Crystal, Space group, Theory, Result
Li5Ca, P6/mmm, r²SCAN, volume of the conventional unit cell 150.5 Å³; number of atoms in the cell 6
CsRbCd2Sb2, C2/m, PBEsol, unit cell volume 453.2 Å³; number of atoms in the cell 12
ErCoZn3, Pm-3m, PBE, cell volume V 248.7 Å³; number of formula units Z 3; volume per atom 16.58 Å³
PtSi, Cmcm, PBEsol, unit cell volume (8 atoms) 123.6 Å³
InGa2BP4, R3m, MACE-MPA-0 (machine-learned potential), unit cell volume (hexagonal axes) 476.8 Å³; number of formula units Z 3
Nb2CS2, R-3m, PBE+D3(BJ), conventional cell volume (hexagonal axes) 228.7 Å³; number of atoms in the cell 15
GeSi4C5, I-4, PBEsol, unit cell volume 213.9 Å³; number of formula units Z 2; volume per atom 10.69 Å³
SbSI, Pnma, PET-OMAD-S+D3(BJ) (machine-learned potential), cell volume V 315.6 Å³; number of atoms in the cell 12